Simulation summary

We ran DFT (PBEsol) on CaSr2Ba3Si2Cl4 in C2 (remark: doubtful: it relaxed to a cell whose proportions differ from the given one's by over 8%) and found that its conventional cell volume (24 atoms) is 755.0 Å³ and its volume per atom is 31.46 Å³.
When InCdYO4 in R3m is calculated with MACE-MPA-0 (machine-learned potential), the unit cell volume (hexagonal axes, 21 atoms) is 328.8 Å³.
When PbRhY in P-62m is calculated with DFT (r2SCAN), the cell volume V (9 atoms) is 196.0 Å³.
We ran DFT (r2SCAN) on InPt9Y2 in P4/mmm and found that its cell volume is 202.3 Å³, its number of formula units Z is 1 and its volume per atom is 16.86 Å³.
When AlGaP2 in Ima2 is calculated with PET-OMAD-S (machine-learned potential), the volume of the unit cell is 649.4 Å³ and the number of formula units Z is 8.
We ran DFT (r2SCAN) on PdCoNi2Te6 in R3 and found that its unit cell volume (hexagonal axes) is 665.4 Å³ and its number of formula units Z is 3.
We ran DFT (LDA) on TiZrBa2O6 in Fm-3m and found that its unit cell volume is 532.2 Å³, its number of formula units Z is 4 and its volume per atom is 13.31 Å³.
When SiAsN3 in P21 is calculated with r2SCAN+rVV10, the unit cell volume is 122.5 Å³ and the number of atoms in the cell is 10.